At the r2SCAN+U level, Ni2FeSbO6 (space group #33) (remark: the magnetic order is undecided) shows a total magnetic moment of 0.00 μB per formula unit.

At the r²SCAN level, NaBaAl4O6N (space group #159) shows a total magnetic moment of 0.00 μB per formula unit.

At the PBE level, ruthenium monoboride (RuB) (space group #194) shows a total magnetic moment of 0.00 μB per formula unit.

At the PBEsol level, intermetallic Mo3Co2Ni (space group #187) (remark: another spin order may be lower) shows a total magnetic moment of 0.81 μB per formula unit.

At the r²SCAN level, La2CdO2 (lanthanum cadmium oxide) (space group #139) (remark: the magnetic order is undecided) shows a total magnetic moment of 0.24 μB per formula unit.

At the r²SCAN level, GaAl2N3 (gallium aluminum nitride) (space group #8) shows a total magnetic moment of 0.00 μB per formula unit.

At the r²SCAN level, monostrontium ruthenate (SrRuO3) (space group #62) shows a total magnetic moment of 2.0 μB per formula unit.

At the PBEsol level, L12 MnPt3 shows a total magnetic moment of 4.19 μB per formula unit.

According to PBEsol, intermetallic MoIr2CuAl4 (space group #99) has a total magnetic moment of 0.41 μB per formula unit.

At the r2SCAN+U level, SrCo(SeO4)2 (space group #148) shows a total magnetic moment of 3.0 μB per formula unit.

At the SCAN0 level, intermetallic TaIrCoAl (space group #160) shows a total magnetic moment of 0.00 μB per formula unit.

At the r2SCAN+U level, CsLiPuO3 (space group P21/m) shows a total magnetic moment of 4.00 μB per formula unit.

According to r²SCAN, intermetallic Mn5Fe (space group #65) has a total magnetic moment of 0.00 μB per formula unit.

According to PBEsol, LiAg3Ru2O6 (space group C2/m) (remark: other calculations of this phase find no net moment) has a total magnetic moment of 3.99 μB per formula unit.

At the r²SCAN level, Ti2VCr2N5 (titanium vanadium chromium nitride) (space group #160) (remark: doubtful; another spin order may be lower) shows a total magnetic moment of 3.68 μB per formula unit.

At the r2SCAN+D3(BJ)-ATM level, Nb2SnVS8 (niobium tin vanadium sulfide) (space group #25) (remark: doubtful; another spin order may be lower) shows a total magnetic moment of 2.53 μB per formula unit.

According to WC, AuMnP (gold manganese phosphide) (space group #189) (remark: another spin order may be lower) has a total magnetic moment of 3.43 μB per formula unit.

According to r²SCAN, VAlAsO (space group #129) has a total magnetic moment of 0.00 μB per formula unit.

According to r2SCAN+U, BaSrTiF6 (space group Pc) has a total magnetic moment of 0.00 μB per formula unit.

At the r2SCAN+rVV10 level, Cs2AgCrCl6 (cesium silver chromium chloride) (space group #164) shows a total magnetic moment of 0.00 μB per formula unit.

According to r²SCAN, MnCoGa (space group P3m1) (remark: the magnetic order is undecided) has a total magnetic moment of 1.05 μB per formula unit.

According to r²SCAN, Sr2MgTeO6 (space group #12) has a total magnetic moment of 0.00 μB per formula unit.

According to r2SCAN+rVV10, InAsO4·H2O (space group #2) has a total magnetic moment of 0.00 μB per formula unit.

According to r²SCAN, CuPtAsS3 (space group #4) has a total magnetic moment of 0.00 μB per formula unit.

According to r²SCAN, intermetallic Na3PtAg2Sn3 (space group #62) has a total magnetic moment of 0.00 μB per formula unit.

According to r²SCAN, BaPtGe2As (space group I4mm) has a total magnetic moment of 0.00 μB per formula unit.

According to r2SCAN+U+rVV10, KCoBr4 (potassium cobalt bromide) (space group #70) has a total magnetic moment of 0.00 μB per formula unit.

According to r2SCAN+rVV10, W2Te3 (tungsten telluride) (space group #163) has a total magnetic moment of 0.00 μB per formula unit.

According to rVV10, chalcopyrite manganese germanium diarsenide (remark: in its own antiferromagnetic order) has a total magnetic moment of 0.00 μB per formula unit.

At the r2SCAN+rVV10 level, Ba4BiTe3 (barium bismuth telluride) (space group #221) shows a total magnetic moment of 0.95 μB per formula unit.

At the r²SCAN level, NaCl-type gallium monophosphide shows a total magnetic moment of 0.00 μB per formula unit.

At the PBE level, CrMoN2 (chromium molybdenum nitride) (space group #156) (remark: another spin order may be lower) shows a total magnetic moment of 1.66 μB per formula unit.